crystal  symmetry  theory  result
ZrVB$_{4}$  Pbam  DFT (r2SCAN)  average QTAIM atomic volume of Zr 12.0 Å3; average QTAIM atomic volume of V 8.7 Å3; average QTAIM atomic volume of B 8.8 Å3
TiMnCo2Ir2Ga2  P-4m2  DFT (r2SCAN)  average QTAIM atomic volume of Ti 8.7 Å3; average QTAIM atomic volume of Mn 9.9 Å3; average QTAIM atomic volume of Co 12.0 Å3; average QTAIM atomic volume of Ir 20.1 Å3; average QTAIM atomic volume of Ga 11.2 Å3
Ba7SrCu7CoO24  R3m  DFT (r2SCAN)  average QTAIM atomic volume of Ba 19.8 Å3; average QTAIM atomic volume of Sr 15.2 Å3; average QTAIM atomic volume of Cu 7.5 Å3; average QTAIM atomic volume of Co 6.6 Å3; average QTAIM atomic volume of O 11.4 Å3
Ba$_{2}$InBiP  P2$_{1}$/m  r2SCAN+rVV10  average QTAIM atomic volume of Ba 31.4 Å3; average QTAIM atomic volume of In 31.9 Å3; average QTAIM atomic volume of Bi 54.8 Å3; average QTAIM atomic volume of P 37.6 Å3
Ba$_{2}$Pt$_{2}$Au  C2/c  DFT (r2SCAN)  average QTAIM atomic volume of Ba 25.1 Å3; average QTAIM atomic volume of Pt 26.2 Å3; average QTAIM atomic volume of Au 27.4 Å3
Cu$_{4}$Au$_{3}$In  Pmma  DFT (r2SCAN)  average QTAIM atomic volume of Cu 11.8 Å3; average QTAIM atomic volume of Au 18.8 Å3; average QTAIM atomic volume of In 15.9 Å3
beta-NaLiSO4  P31c  DFT (r2SCAN)  average QTAIM atomic volume of Na 8.6 Å3; average QTAIM atomic volume of Li 3.2 Å3; average QTAIM atomic volume of S 3.4 Å3; average QTAIM atomic volume of O 16.7 Å3
CuMnS$_{2}$  Pmma  DFT (r2SCAN)  average QTAIM atomic volume of Cu 14.0 Å3; average QTAIM atomic volume of Mn 10.6 Å3; average QTAIM atomic volume of S 22.5 Å3
NiCo$_{3}$As$_{3}$S$_{5}$  R3  DFT (r2SCAN)  average QTAIM atomic volume of Ni 10.6 Å3; average QTAIM atomic volume of Co 10.2 Å3; average QTAIM atomic volume of As 16.5 Å3; average QTAIM atomic volume of S 16.8 Å3
Ca5LaTe6  C2/m  r2SCAN+rVV10  average QTAIM atomic volume of Ca 14.8 Å3; average QTAIM atomic volume of La 24.0 Å3; average QTAIM atomic volume of Te 47.9 Å3
I4K2RbTl  P2/m, no. 10  r2SCAN+rVV10  average QTAIM atomic volume of Rb 29.7 Å3; average QTAIM atomic volume of K 23.0 Å3; average QTAIM atomic volume of Tl 35.1 Å3; average QTAIM atomic volume of I 60.3 Å3
LaMnRuSi$_{2}$  I$\bar{4}$m2  DFT (r2SCAN)  average QTAIM atomic volume of La 20.6 Å3; average QTAIM atomic volume of Mn 12.9 Å3; average QTAIM atomic volume of Ru 20.0 Å3; average QTAIM atomic volume of Si 17.7 Å3
NiAu$_{3}$Zn  Cmcm  DFT (r2SCAN)  average QTAIM atomic volume of Ni 11.2 Å3; average QTAIM atomic volume of Au 18.2 Å3; average QTAIM atomic volume of Zn 10.5 Å3
Cr2ZrSe4  C2/m  DFT (r2SCAN)  average QTAIM atomic volume of Cr 11.4 Å3; average QTAIM atomic volume of Zr 14.5 Å3; average QTAIM atomic volume of Se 28.4 Å3
Sr$_{2}$PdGa$_{5}$  Cmcm  DFT (r2SCAN)  average QTAIM atomic volume of Sr 18.8 Å3; average QTAIM atomic volume of Pd 28.6 Å3; average QTAIM atomic volume of Ga 21.6 Å3
LaRhGa$_{5}$  P4/mmm  DFT (r2SCAN)  average QTAIM atomic volume of La 20.8 Å3; average QTAIM atomic volume of Rh 20.2 Å3; average QTAIM atomic volume of Ga 19.0 Å3
Y$_{2}$Ni$_{3}$PdP$_{4}$  P$\bar{4}$m2  DFT (r2SCAN)  average QTAIM atomic volume of Y 14.2 Å3; average QTAIM atomic volume of Ni 12.0 Å3; average QTAIM atomic volume of Pd 16.6 Å3; average QTAIM atomic volume of P 16.8 Å3
CsMgH3  R-3m  DFT (r2SCAN)  average QTAIM atomic volume of Cs 35.2 Å3; average QTAIM atomic volume of Mg 6.1 Å3; average QTAIM atomic volume of H 13.9 Å3
Na$_{4}$CrIr$_{3}$S$_{8}$  R$\bar{3}$m  DFT (r2SCAN)  average QTAIM atomic volume of Na 9.0 Å3; average QTAIM atomic volume of Cr 10.1 Å3; average QTAIM atomic volume of Ir 16.2 Å3; average QTAIM atomic volume of S 23.8 Å3
C$_{11}$H$_{15}$N$_{3}$O$_{7}$  P$\bar{1}$  r2SCAN+rVV10  average QTAIM atomic volume of C 8.5 Å3; average QTAIM atomic volume of H 5.5 Å3; average QTAIM atomic volume of O 17.0 Å3; average QTAIM atomic volume of N 8.1 Å3
Sr$_{2}$Ni$_{9}$Ge  Cmmm  DFT (r2SCAN)  average QTAIM atomic volume of Sr 16.0 Å3; average QTAIM atomic volume of Ni 13.7 Å3; average QTAIM atomic volume of Ge 16.7 Å3
C10H12Br4Cl2CuN2O  P-1  r2SCAN+rVV10  average QTAIM atomic volume of Cl 29.1 Å3
TaCrCo  Imma  DFT (r2SCAN)  average QTAIM atomic volume of Ta 14.9 Å3; average QTAIM atomic volume of Cr 11.6 Å3; average QTAIM atomic volume of Co 13.2 Å3
Ce$_{2}$Ru$_{3}$Ge$_{5}$  Ibam  DFT (r2SCAN)  average QTAIM atomic volume of Ce 19.7 Å3; average QTAIM atomic volume of Ru 19.0 Å3; average QTAIM atomic volume of Ge 17.1 Å3
Na2ZrTeSe2  C2/m  r2SCAN+rVV10  average QTAIM atomic volume of Na 9.6 Å3; average QTAIM atomic volume of Zr 14.1 Å3; average QTAIM atomic volume of Te 45.7 Å3; average QTAIM atomic volume of Se 37.9 Å3
BaAg$_{2}$SiO$_{4}$  I222  DFT (r2SCAN)  average QTAIM atomic volume of Ag 18.2 Å3; average QTAIM atomic volume of Ba 22.7 Å3; average QTAIM atomic volume of Si 2.9 Å3; average QTAIM atomic volume of O 13.9 Å3
HfZrSbAs  P6$_{3}$mc  DFT (r2SCAN)  average QTAIM atomic volume of Hf 15.0 Å3; average QTAIM atomic volume of Zr 15.3 Å3; average QTAIM atomic volume of Sb 31.9 Å3; average QTAIM atomic volume of As 25.9 Å3
Hf$_{6}$In$_{2}$N  Fm$\bar{3}$m  DFT (r2SCAN)  average QTAIM atomic volume of Hf 18.2 Å3; average QTAIM atomic volume of In 26.8 Å3; average QTAIM atomic volume of N 12.4 Å3
Rh14IrPt  Amm2  DFT (r2SCAN)  average QTAIM atomic volume of Rh 13.7 Å3; average QTAIM atomic volume of Ir 15.2 Å3; average QTAIM atomic volume of Pt 15.4 Å3
Ce$_{4}$OS$_{6}$  P6$_{3}$mc  DFT (r2SCAN)  average QTAIM atomic volume of Ce 18.3 Å3; average QTAIM atomic volume of O 12.3 Å3; average QTAIM atomic volume of S 26.2 Å3
C$_{13}$H$_{23}$BrO  P2$_{1}$  r2SCAN+rVV10  average QTAIM atomic volume of C 7.8 Å3; average QTAIM atomic volume of H 6.7 Å3; average QTAIM atomic volume of O 15.5 Å3; average QTAIM atomic volume of Br 34.8 Å3
Pt4GaSn  P4/mmm  DFT (r2SCAN)  average QTAIM atomic volume of Pt 20.6 Å3; average QTAIM atomic volume of Ga 10.0 Å3; average QTAIM atomic volume of Sn 15.2 Å3